DFT results

crystal & symmetry & system & functional & remark & result & expt. \\
\hline
Ti5S2Se6Te2 & P3m1, #156 & - & r2SCAN+rVV10 & - & lowest zone-center optical phonon frequency (negative if imaginary) 15.59 cm^-1 & - \\
Sr-Pt-Au compound Sr6PtAu2 & P21/c, #14 & - & r2SCAN & - & V/N 37.8 Å^3/atom & - \\
cadmium beryllium oxide CdBeO2 & Pna21, #33 & - & r2SCAN & signs depend on the cell's orientation & SHG tensor component d33 -4.99 pm/V; SHG tensor component d31 4.84 pm/V; SHG tensor component d32 0.14 pm/V & - \\
Cu(100)/Pb2ZrTiO6(110) [perovskite (100)] contact & - & - & r2SCAN+rVV10 with HSE06 band edges & this method failed a lab check: a barrier's change between two metals on one substrate & hole Schottky barrier 2.78 eV & - \\
lanthanum ditelluride (LaTe2) & Pma2, #28 & - & r2SCAN+rVV10 & - & density of states at the Fermi energy including spin-orbit interaction 0.10 per eV per atom & - \\
Sc-Ti-Au compound ScTiAu6 & Pmm2, #25 & - & r2SCAN & - & d ln M/d ln V 1.70; inverse volume compressibility 147 GPa & - \\
CdSiN2 & I-42d, #122 & - & TASK & - & calculated band gap 2.74 eV & - \\
P-62m CaAgP(10-10) on Fddd RuGa2(001) & - & - & r2SCAN+rVV10 & - & work per unit area to separate the interface into two free surfaces 2.20 J m-2; minimum interfacial distance 2.50 Å & - \\
Cs2WO2Cl4 & Imm2, #44 & - & PBE0 & - & formation energy per atom -1.85 eV/atom & - \\
manganese orthoarsenate (Mn3(AsO4)2) & P21/c, #14 & - & r2SCAN+U & - & Weiss constant θ -38 K & - \\
hafnium titanium palladium phosphide Hf2TiPd4P4 & Pm, #6 & - & r2SCAN & - & Hf 5d orbital occupancy per atom 3.1; centre of gravity of the occupied Hf 5d states with respect to the Fermi energy -3.50 eV; Ti 3d orbital occupancy per atom 2.9; centre of gravity of the occupied Ti 3d states with respect to the Fermi energy -2.41 eV; Pd 4d orbital occupancy per atom 9.2; centre of gravity of the occupied Pd 4d states with respect to the Fermi energy -4.08 eV & - \\
lithium cerium plutonium sulfide Li4CePu3S8 & R-3m, #166 & - & r2SCAN shifted to the HSE06 gap & - & real part of the refractive index at 589 nm with the electric field perpendicular to c 2.68; n_c(589 nm) 2.23 & - \\
Lu2(CN2)3 & R-3c & - & r2SCAN & - & Froehlich coupling parameter of the electron polaron 3.56; E_b (electron polaron) 223 meV; mean longitudinal optical phonon energy 60 meV & - \\
titanium tungsten oxide Ti2WO6 & C2/m, #12 & - & r2SCAN+U & - & conduction-band density-of-states effective mass 0.87 m_e; conduction-band effective DOS at 300 K 2e+19 cm^-3; spacing of the two lowest conduction bands in the spin channel of the CBM 0.78 eV; absolute energy difference between the majority- and minority-spin conduction band edges 0.45 eV; hole effective mass m_h* 0.82 m_e; m_dh* 0.54 m_e & - \\
α-tellurium(IV) oxide & - & (001) in-plane biaxial strain of +2% & HSE06 & - & calculated band gap 4.00 eV & unstrained TeO2 (α, P41212): optical gap 3.75 eV \\
CuScZrSe4 & Imma & - & r2SCAN + spin-orbit coupling & The undoped crystal's own electrons and holes change the coefficient by 10 μV/K or more up to 10¹⁹ per cm³ at 300 K, up to 10²⁰ at 600 K and up to 10²⁰ at 900 K, and the second set's often at heavier doping and lower temperature too. Those values, of which some even have their sign reversed, hang on the overlap, and on giving electrons and holes the same relaxation time. r2SCAN can close a real gap. HSE06 gives these bands a gap of 0.31 eV & S (undoped, 300 K) -16 uV/K; S (undoped, 600 K) -1 uV/K; S (undoped, 900 K) 2 uV/K & - \\
InSbO3 & R3m, #160 & - & PBEsol & - & lowest zone-center optical phonon frequency (negative if imaginary) 128.7 cm^-1; mean electronic dielectric constant ε_∞ 4.526; long-wavelength index of refraction (isotropic average) 2.127; optical birefringence (extraordinary minus ordinary) -0.075 & - \\
thallium bismuth ditelluride (TlBiTe2) & R-3m, #166 & - & r2SCAN & - & mass density 7.74 g cm⁻³; decomposition energy (negative if stable) 53 meV atom⁻¹; crystal binding energy relative to isolated atoms 2.53 eV/atom; electronic density of states at the Fermi level N(E_F) 0.05 per eV per atom & TlBiTe2 (rhombohedral, R-3m): density 8.06 g/cm³ (experimental density) \\
manganese rhodium plutonium oxide MnRhPuO6 & C2/c, #15 & - & r2SCAN+U & - & minimum Mn–O interatomic distance 1.92 Å; minimum Rh–O interatomic distance 2.00 Å; minimum Pu–O interatomic distance 2.03 Å & - \\
Sr4As2O & I4/mmm, #139 & - & r2SCAN+rVV10 & - & calculated band gap 1.51 eV & - \\
B20 RuGe & P213, #198 & - & r2SCAN & - & mass density 10.08 g cm⁻³; decomposition energy (negative if stable) 8 meV atom⁻¹; crystal binding energy relative to isolated atoms 5.34 eV/atom & - \\
Mg4NiCu & P4/mcc & - & r2SCAN & - & orbital-resolved DOS at E_F for Ni 3d (eV⁻¹ per Ni atom) 0.43; orbital-resolved DOS at E_F for Cu 3d (eV⁻¹ per Cu atom) 0.059 & - \\
Mn2IrS4 & P4122 & - & r2SCAN shifted to the HSE06 gap & - & calculated blueshift of the absorption onset from the bandgap 0.13 eV; lowest photon energy with direct absorption coefficient α_dir ≥ 10 μm⁻¹ 1.01 eV; α_direct at λ = 589 nm 24 per μm; theoretical maximum power conversion efficiency of a 0.5 μm thick solar cell from direct absorption 23.7 % & - \\
YCuTeS & P21/c & Tb on Y's site, in the growth that favours it most & r2SCAN with HSE06 band edges & - & energy of defect formation with the Fermi level at the gap centre -0.02 eV & - \\